## Ta5Nb2 [I4/mmm]
r²SCAN results
unit cell volume (14 atoms): 252.4 Å³

## CaN₆ [#70]
B3LYP+SOC results
unit cell volume (Z = 8): 772.2 Å³

## Mg2RhPt5 [Pbam]
r²SCAN results
unit cell volume (Z = 2): 240.2 Å³

## YAgAl₂ [#166]
r²SCAN results
unit cell volume (hexagonal axes): 701.6 Å³
number of formula units Z: 9
volume per atom: 19.49 Å³